DFT results

* GeBiSbTe4 (I-4m2): DFT-PBE cell volume (Z = 2) 462.1 Å³
* Lu24Cu7NbO48 (P1): r2SCAN+U cell volume 982.4 Å³, number of formula units Z 1
* Li₃La₂NpSe₆ (C2/m): r2SCAN+rVV10 cell volume 603.8 Å³, number of atoms in the cell 24
* MgZn₃Se₄ (P4̄3m): r2SCAN-L cell volume 189.2 Å³, number of formula units Z 1, volume per atom 23.65 Å³
* KCuTe₂ (P4/nmm): DFT-r2SCAN cell volume 237.0 Å³, number of atoms in the cell 8
* In₃GaAs₄ (P4̄3m): DFT (LDA) cell volume 210.5 Å³, number of formula units Z 1
* CdSbS₂Cl (Pnma): DFT-HSE06 cell volume (Z = 4) 483.0 Å³
* Li₆BaPd (Cm): DFT-r2SCAN cell volume (16 atoms) 391.0 Å³, volume per atom 24.44 Å³
* zinc-blende GaSb (F-43m): optB88-vdW cell volume 243.7 Å³, number of atoms in the cell 8, volume per atom 30.46 Å³
* Pb₂TaNbO₇ (Amm2): DFT-r2SCAN cell volume (Z = 4) 618.7 Å³
* SrCaTi₂O₆ (P4/mmm): DFT-PBEsol cell volume 115.6 Å³, number of atoms in the cell 10
* Ca₂CoC (I4̄2d): DFT-r2SCAN cell volume (16 atoms) 357.3 Å³, volume per atom 22.33 Å³
* CaAuZn2Ge (I4mm): optB88-vdW cell volume 197.6 Å³, number of atoms in the cell 10
* SbInF₆ (R3̄): DFT-PBEsol cell volume (hexagonal axes) 428.5 Å³, number of atoms in the cell 24
* TiTa₃ (Fm3̄m): EAM (force field) cell volume 286.3 Å³, number of formula units Z 4
* SrMgF₄ (P2₁): LAK cell volume 951.1 Å³, number of formula units Z 12
* Ce2BeSiC (P21/m): DFT-r2SCAN cell volume 194.3 Å³, number of atoms in the cell 10, volume per atom 19.43 Å³
* MgTiRuIr (F-43m): DFT-r2SCAN cell volume 232.8 Å³, number of atoms in the cell 16, volume per atom 14.55 Å³
* TiVSi2 (Pmm2): PET-OMat-S (machine-learned potential) cell volume 56.28 Å³, number of atoms in the cell 4
* C₁₀H₈N₆ (P2₁): rVV10 cell volume (Z = 2) 483.1 Å³, volume per atom 10.06 Å³
* Sr3Ga2S6 (I4/mmm): DFT-PBEsol cell volume (22 atoms) 511.8 Å³
* Ag3NiCu2Sn2 (Amm2): DFT-PBEsol cell volume 253.1 Å³, number of atoms in the cell 16
* cubic Na₃Bi: DFT-r2SCAN cell volume (16 atoms) 440.0 Å³
* YInTeSe (R3m): DFT-r2SCAN cell volume (hexagonal axes, 12 atoms) 376.9 Å³, volume per atom 31.41 Å³
* CePdGa₆ (P4/mmm): DFT-PBEsol cell volume (Z = 1) 144.9 Å³
* Ni₂UO₆ (C2/m): r2SCAN+U cell volume (18 atoms) 194.6 Å³
* ZrSnTe4 (Cmc21): PET-MAD-S 1.6+D3(BJ) (machine-learned potential) cell volume 761.7 Å³, number of atoms in the cell 24
* CaLaSeS (P4mm): DFT-PBEsol cell volume (8 atoms) 200.1 Å³
* LaPrSc₂Pt₄Zn₂ (C222): PET-OMat-S (machine-learned potential) cell volume 421.0 Å³, number of formula units Z 2
* Sr2TiPbO6 (P4mm): SevenNet-0 (machine-learned potential) cell volume 144.8 Å³, number of atoms in the cell 10, volume per atom 14.48 Å³
* Be₄TeO₇ (F4̄3m): DFT-r2SCAN cell volume 435.8 Å³, number of formula units Z 4, volume per atom 9.080 Å³
* Hf₂In (I4/mcm): r2SCAN+rVV10 cell volume 264.2 Å³, number of atoms in the cell 12